{"compound": "glassy 28.1Ta₂O₅–43.8ZrO₂–15.6Y₂O₃–12.5Sc₂O₃ (mol%)", "method": "r2SCAN+rVV10", "remark": "a learned potential made the glass", "high-frequency dielectric constant ε_∞": 4.41, "static dielectric constant κ": 21.5}
{"compound": "glassy 24.2La₂O₃–46TiO₂–29.8SiO₂ (mol%)", "method": "r2SCAN+rVV10", "remark": "a learned potential made the glass", "high-frequency dielectric constant ε_∞": 4.00, "static dielectric constant κ": 18.9}
{"compound": "glassy 45MgO–31HfO₂–24ZrO₂ (mol%)", "method": "r2SCAN+rVV10", "remark": "a learned potential made the glass", "high-frequency dielectric constant ε_∞": 3.90, "static dielectric constant κ": 19.8}
{"compound": "glassy 46.2Ta₂O₅–24.8Y₂O₃–29.1ZrO₂ (mol%)", "method": "r2SCAN+rVV10", "remark": "a learned potential made the glass", "high-frequency dielectric constant ε_∞": 4.35, "static dielectric constant κ": 20.5}
{"compound": "glassy Si₀.₈₁La₀.₁B₀.₀₉O₀.₃₁₆N₁.₀₅₉", "method": "r2SCAN+rVV10", "remark": "a learned potential made the glass", "high-frequency dielectric constant ε_∞": 3.79, "static dielectric constant κ": 9.28}
{"compound": "glassy 50Ta₂O₅–30Bi₂O₃–12Al₂O₃–8Nb₂O₅ (mol%)", "method": "r2SCAN+rVV10", "remark": "a learned potential made the glass", "high-frequency dielectric constant ε_∞": 4.38, "static dielectric constant κ": 24.1}
{"compound": "amorphous B47Al33Si20 oxynitride with 45% N", "method": "r2SCAN+rVV10", "remark": "a learned potential made the glass", "high-frequency dielectric constant ε_∞": 3.00, "static dielectric constant κ": 6.35}
{"compound": "glassy 46Ga₂O₃–54ZnO (mol%)", "method": "r2SCAN+rVV10", "remark": "a learned potential made the glass", "high-frequency dielectric constant ε_∞": 3.65, "static dielectric constant κ": 11.5}
{"compound": "glassy La₀.₅₄Y₀.₂₄Al₀.₂₂O₀.₆₂₉N₀.₅₈₁", "method": "r2SCAN+rVV10", "remark": "a learned potential made the glass", "high-frequency dielectric constant ε_∞": 5.35, "static dielectric constant κ": 25.8}
{"compound": "glassy 41.8Al₂O₃–58.2ZrO₂ (mol%)", "method": "r2SCAN+rVV10", "remark": "a learned potential made the glass", "high-frequency dielectric constant ε_∞": 3.72, "static dielectric constant κ": 16.1}
{"compound": "glassy Si₀.₆₉Al₀.₂Zr₀.₁₁O₁.₁₃₅N₀.₅₁", "method": "r2SCAN+rVV10", "remark": "a learned potential made the glass", "high-frequency dielectric constant ε_∞": 3.18, "static dielectric constant κ": 7.70}
{"compound": "glassy Si₀.₉₃Zr₀.₀₇O₀.₃₄₈N₁.₁₀₁", "method": "r2SCAN+rVV10", "remark": "a learned potential made the glass", "high-frequency dielectric constant ε_∞": 3.92, "static dielectric constant κ": 8.98}